Simulation summary

- tetragonal Co₂MgB₂ (100) in I4/mmm, d_slab = 5.1 Å: SevenNet-l3i5 (machine-learned potential) specific surface energy 2.3 J/m2
- HgIn4P4S in R3m, (11-20) surface, 6.2 Å film: hybrid DFT (HSE06) specific surface energy 0.6 J/m2
- Mg3B2N4 in Ccce, (113) surface: DFT (r2SCAN) specific surface energy 0.7 J/m2
- hexagonal InCuY (101̄0) in P6̄2m, d_slab = 12.9 Å: hybrid DFT (HSE06) (remark: doubtful: it includes the strain energy of another functional's geometry) specific surface energy 1.4 J/m2
- orthorhombic CoGe₂ (cobalt digermanide) in Cmce, (201) surface, outermost layer Ge, subsurface Co₂Ge₂: DFT (r2SCAN) specific surface energy 1.2 J/m2
- tetragonal CuAg₂AsSe₄ (211) in I4̄2m: r²SCAN+rVV10 specific surface energy 0.4 J/m2
- hexagonal Re₄V₃N₅ (0001) in P6̄m2: DFT (r2SCAN) specific surface energy 2.7 J/m2
- C2H4CuN8O2 in P-1, (10-1) surface, ending in H over N: r²SCAN+rVV10 specific surface energy 0.2 J/m2
- tetragonal AlNb₂Ta (110) in P4/mmm, d_slab = 7.2 Å: DFT (PBEsol) specific surface energy 2.4 J/m2
- Ba2MgBi2 in Cmc21, (010) surface, ending in Ba over Bi: r²SCAN+rVV10 specific surface energy 0.6 J/m2
- hexagonal Sn₃AgHf₅ (0001) in P6₃/mcm: r²SCAN+rVV10 (remark: perhaps lowered by a distortion) specific surface energy 1.8 J/m2
- orthorhombic Al₃Pd (010) in Cmcm: DFT (r2SCAN) specific surface energy 1.1 J/m2
- orthorhombic Bi₂SnAu (100) in Pmmn, d_slab = 7.8 Å: mBEEF (remark: doubtful: it includes the strain energy of another functional's geometry) specific surface energy 0.4 J/m2
- orthorhombic NdPS (001) in Pnma: r²SCAN+rVV10 specific surface energy 0.7 J/m2
- orthorhombic SrBa₂O₃ (130) in Immm: DFT (r2SCAN) specific surface energy 0.5 J/m2
- trigonal LaSrNaF₆ (101̄0) in P3: DFT (r2SCAN) specific surface energy 0.6 J/m2
- AuAg in P-6m2, (11-20) surface, 4.3 Å film: r²SCAN+rVV10 (remark: doubtful: it includes the strain energy of another functional's geometry) specific surface energy 1.3 J/m2
- cubic IrPS (110) in P2₁3: r²SCAN+rVV10 specific surface energy 2.4 J/m2
- orthorhombic ZnNa₂S₂ (110) in Ibam, outermost layer Na, subsurface S: DFT (r2SCAN) specific surface energy 0.5 J/m2
- tetragonal InCuSiTe₄ (101) in I4̄: r²SCAN+rVV10 specific surface energy 0.5 J/m2
- α-quartz BeF2 in P3121, (20-21) surface: r²SCAN+U specific surface energy 0.8 J/m2
- ScPo in P63/mmc, (11-20) surface: DFT (PBEsol) specific surface energy 0.7 J/m2
- orthorhombic Ga₂Ru (001) in Fddd, d_slab = 6.5 Å: hybrid DFT (HSE06) (remark: doubtful: it includes the strain energy of another functional's geometry) specific surface energy 1.9 J/m2
- tetragonal VGe₂ (vanadium digermanide) in I4/mmm, (100) surface, d_slab = 9.7 Å: optPBE-vdW (remark: doubtful: it includes the strain energy of another functional's geometry) specific surface energy 1.7 J/m2
- ErMgHg2 in Fm-3m, (110) surface: DFT-LDA specific surface energy 1.1 J/m2
- orthorhombic Ga₃In₂P₃S₃ (100) in Pmm2: DFT (r2SCAN) specific surface energy 0.7 J/m2
- cubic Rh₃Mg (111) in Pm3̄m: DFT (r2SCAN) specific surface energy 1.7 J/m2
- Rb2GeS3 in C2/m, (20-1) surface, ending in Rb over S: r²SCAN+rVV10 specific surface energy 0.3 J/m2
- monoclinic TlScO₄H₂ (111̄) in Pm: r²SCAN+rVV10 specific surface energy 0.9 J/m2
- cubic Zn₁₁P₆S₂ (100) in I4̄3m: r²SCAN+rVV10 specific surface energy 1.0 J/m2
- Sr2Rh12Sn7 in P-6, (10-10) surface: DFT (PBEsol) specific surface energy 1.3 J/m2
- tetragonal Mn₂Cr₃ (103) in I4/mmm: r²SCAN+rVV10 specific surface energy 2.5 J/m2